[DFT-r2SCAN] MnCoAs (space group Pnma): elastic modulus c44 = 74.4 GPa, elastic modulus c55 = 67.0 GPa, elastic modulus c66 = 63.6 GPa
[DFT-r2SCAN] La2MgCo5B2 (space group P4/mbm): nearest-neighbour Co–B distance = 2.09 Å, nearest-neighbour La–B distance = 2.78 Å, nearest-neighbour Mg–Co distance = 2.88 Å
[r2SCAN+rVV10 shifted to the HSE06 gap] K5AgI4 (space group I4/mmm): computed excess of the optical onset over the energy gap = 0.32 eV, absorption threshold for vertical transitions at α = 10 μm⁻¹ = 2.43 eV, α at 589 nm (direct transitions only) = 0.00 per μm, theoretical maximum power conversion efficiency of a 0.5 μm thick solar cell from direct absorption = 12.3 %
[DFT-r2SCAN] V3Au2 (space group I4/mmm), (103)-oriented surface, V termination above V and Au: work function Φ = 3.88 eV
[r2SCAN+rVV10] P63/m Si3N4(0001)/Fm-3m Xe(111) interface, lattice match 2: ideal work of separation = 0.276 J/m2, d_min (film–substrate) = 3.30 Å, interface dipole potential step ΔV = 1.13 eV
[DFT-HSE06] MoVPt2Se8 (space group P2), two-dimensional (2D) nanosheet, 2 layers (remark: doubtful: the cells may differ in a second way, such as a distortion that only some of them made, so their differences needn't come from the stated change): computed energy band gap = 0.85 eV
[DFT-r2SCAN] LaMg2Au4Al (space group R-3m): modulus of the magnesium nuclear quadrupole coupling e²Qq/h = 3.43 MHz, highest Mg NQR frequency = 1.03 MHz, electric field gradient V_zz at Al = 0.55 ×10²¹ V/m², η_Q(Al) = 0.00, modulus of the aluminum nuclear quadrupole coupling e²Qq/h = 1.96 MHz, highest Al NQR frequency = 0.589 MHz
[DFT-r2SCAN] Rb2CrMoN4 (space group R3): density-of-states mass of conduction electrons = 1.0 m0, electron effective density of states (Nc) at 300 K = 2.5e+19 per cm³, energy distance to the next-lowest conduction band with the same spin orientation = 0.00 eV, hole eff. mass = 1.0 m0, valence band DOS mass = 2.7 m0, effective valence band density of states (300 K) = 1.1e+20 per cm³
[DFT-PBEsol] Au2HgGeS3Se (space group Cm) (remark: doubtful): b lattice parameter = 7.910 Å, c-axis lattice parameter = 6.862 Å, mean bond length between the Au site and its 4 nearest neighbours = 2.577 Å
[DFT-HSE06] orthorhombic ZnSiN2 (space group Pna21), Zn 2p3/2 core level: binding energy with respect to the top of the valence band = 1016.82 eV
[r2SCAN with HSE06 band edges] Sn3O4 (tritin tetroxide) (space group P42/mbc), V_Sn defect, site 8h at 0.15 0.17 0, in the growth that favours it most (remark: further charges may be stable): midgap formation energy = 2.24 eV
[r2SCAN+rVV10 with HSE06 band edges] Cmcm SnSe(010) with a P63/mmc C(0001) overlayer, lattice match 2 (remark: this method failed a lab check: a barrier's change between two metals on one substrate): n-type Schottky barrier height = 0.506 eV, p-type Schottky barrier height = -0.0166 eV